PtIr2(NH3)10Cl10 in C2/m; r2SCAN+rVV10; number of electrons in occupied 5d states per Pt atom 8.0; normalized first moment of the occupied Pt 5d projected density of states about the VBM -4.54 eV; number of electrons in occupied 5d states per Ir atom 7.4; normalized first moment of the occupied Ir 5d projected density of states about the VBM -1.55 eV; number of electrons in occupied 2p states per N atom 4.2; normalized first moment of the occupied N 2p projected density of states about the VBM -6.68 eV
LaSeF in P63/mmc; r2SCAN; number of electrons in occupied 2p states per F atom 5.4; normalized first moment of the occupied F 2p projected density of states about the VBM -5.19 eV
ZnIn2Ga3 in Cm; r2SCAN; number of electrons in occupied 3d states per Zn atom 9.9; normalized first moment of the occupied Zn 3d projected density of states about EF -7.81 eV; number of electrons in occupied 5s states per In atom 1.3; normalized first moment of the occupied In 5s projected density of states about EF -4.47 eV; number of electrons in occupied 5p states per In atom 1.7; normalized first moment of the occupied In 5p projected density of states about EF -4.03 eV
Hf6PtAu in Pm-3; r2SCAN; number of electrons in occupied 5d states per Hf atom 3.1; normalized first moment of the occupied Hf 5d projected density of states about EF -1.58 eV; number of electrons in occupied 5d states per Pt atom 8.8; normalized first moment of the occupied Pt 5d projected density of states about EF -3.74 eV; number of electrons in occupied 5d states per Au atom 9.4; normalized first moment of the occupied Au 5d projected density of states about EF -5.41 eV
YbCrSb3 in Pbcm; r2SCAN; number of electrons in occupied 5d states per Yb atom 2.0; number of electrons in occupied 4f states per Yb atom 13.7; normalized first moment of the occupied Yb 4f projected density of states about EF -0.35 eV; number of electrons in occupied 3d states per Cr atom 5.0; normalized first moment of the occupied Cr 3d projected density of states about EF -2.36 eV; number of electrons in occupied 5s states per Sb atom 1.6
Ag8BSe6 in Pmn21; r2SCAN; number of electrons in occupied 4d states per Ag atom 9.8; normalized first moment of the occupied Ag 4d projected density of states about EF -3.72 eV; number of electrons in occupied 2p states per B atom 2.3; number of electrons in occupied 4p states per Se atom 4.7; normalized first moment of the occupied Se 4p projected density of states about EF -2.97 eV
BaBAsO5 in P3121; r2SCAN; number of electrons in occupied 5p states per Ba atom 5.9; normalized first moment of the occupied Ba 5p projected density of states about the VBM -10.18 eV; number of electrons in occupied 2p states per B atom 1.1; normalized first moment of the occupied B 2p projected density of states about the VBM -5.93 eV; number of electrons in occupied 4s states per As atom 0.5; normalized first moment of the occupied As 4s projected density of states about the VBM -8.76 eV
Nb3VRu2 in Cmmm; r2SCAN; number of electrons in occupied 4d states per Nb atom 4.1; normalized first moment of the occupied Nb 4d projected density of states about EF -2.82 eV; number of electrons in occupied 3d states per V atom 4.0; normalized first moment of the occupied V 3d projected density of states about EF -1.46 eV; number of electrons in occupied 4d states per Ru atom 7.2; normalized first moment of the occupied Ru 4d projected density of states about EF -3.34 eV